Calculated properties

Within r2SCAN+rVV10, barium metasilicate in #36 is found to have a magnetic moment per formula unit of 0.00 μB. C2 N3 Ta2 Ti3 in #156 was studied in r2SCAN (remark: another spin order may be lower), where its magnetic moment per formula unit equals 2.24 μB. As2 Cd2 Ce1 La1 O2 in #99 was studied in r2SCAN, where its magnetic moment per formula unit equals 1.00 μB. Ni1 P1 Th1 in #71 was studied in r2SCAN, where its magnetic moment per formula unit equals 0.00 μB.